{"compound": "zincblende ZnO", "system": "-1.2% [001] uniaxial strain", "method": "mBEEF", "energy relative to the unstrained cell [meV/atom]": 0.142, "uniaxial stress, positive in tension [GPa]": 0.775}